DFT results

Mn5Rh6As (Immm) / DFT (r2SCAN) / 3d-projected electron count per Mn site in the occupied bands 5.5 / manganese 3d band centre (filled states only, Fermi level at zero) -2.61 eV / 4d-projected electron count per Rh site in the occupied bands 8.4 / rhodium 4d band centre (filled states only, Fermi level at zero) -2.60 eV / 4s-projected electron count per As site in the occupied bands 1.6 / arsenic 4s band centre (filled states only, Fermi level at zero) -12.41 eV
(100) Sr₂PdCu surface (P2₁/m, no. 11) / r2SCAN+rVV10 / vacuum work function 2.24 eV
InGa₂S₃ (C2/c, no. 15) / hybrid DFT (HSE06) / computed smallest direct band-gap energy Eg,dir 2.34 eV / computed Eg^SOC 2.30 eV
SrBi(BO₃)₂ (C2/c, no. 15) / DFT (r2SCAN) / absorptive part of the interband relative permittivity at 3 eV 1.4 / absorptive part of the interband relative permittivity at 5 eV 0.91